First-principles data

CMgN2 (space group R-3m, #166) / HLE17 / calculated widest gap near the Fermi level: 4.380 eV / calculated gap between filled and empty levels: 4.380 eV
Bi2ZnFeO6 (space group P4mm) / r2SCAN+U / net moment: 0.00 μB/atom
KS8 (space group I-4m2, #119) / SevenNet-0 (machine-learned potential) (remark: doubtful: it relaxed to a cell whose proportions differ from the given one's by over 8%) / energy of formation: -0.20 eV/atom
B2C2Mg(001) (space group Pnnm, #58) / r2SCAN+rVV10 / surface semilocal ionisation energy: 4.63 eV / surface semilocal electron affinity: 3.12 eV
AcK2LaO4 (space group P2/m, #10) / r2SCAN / hydrostatic bulk modulus: 62.3 GPa
BiLa6Te5 (space group C2/m, #12) / r2SCAN+rVV10 / elastic constant (C46): 26.7 GPa
BaPdZnAl (space group R3m) / TASK / density of states within about 0.2 eV of the Fermi level: 0.435 states/eV per atom / mean Fermi velocity: 6.602 10⁵ m/s
O8PdSn2Sr2 (space group C2/m, #12) / r2SCAN / rms displacement along one axis at 298 K (Sr): 0.082 Å / rms displacement along one axis at 298 K (Pd): 0.061 Å / rms displacement along one axis at 298 K (Sn): 0.067 Å / rms displacement along one axis at 298 K (O): 0.083 Å
NaLi2TiBr6 (space group P1) / r2SCAN+U+rVV10 shifted to the HSE06 gap / refractive index at long wavelengths: 1.90 / electronic permittivity: 3.60 / refractive index at 589 nm: 1.96 / birefringence at long wavelengths: 0.027 / birefringence at 589 nm: 0.037 / onset of direct absorption at 1 per μm: 2.74 eV
rutile HfO2 / r2SCAN+rVV10 / energy of formation: -3.81 eV/atom; vs expt.: HfO2 (phase not stated): formation enthalpy -273.6 kcal/mol (298.15 K, combustion calorimetry)
CsTi(C2O4)2·5H2O (space group P21/m, #11) / r2SCAN+U+rVV10 / field gradient Vzz (Cs): -9.84 ×10²¹ V/m² / field gradient's asymmetry (Cs): 0.04 / quadrupole coupling size (Cs): 0.816 MHz / highest NQR line (Cs): 0.175 MHz / field gradient Vzz (Ti): 8.07 ×10²¹ V/m² / field gradient's asymmetry (Ti): 0.13
Pm-3m CsPbBr3(100) on R-3m RbDyO2(0001) / r2SCAN+rVV10 with HSE06 band edges (remark: 4f levels left out) / valence offset (film less substrate): -1.26 eV / conduction offset (film less substrate): -5.28 eV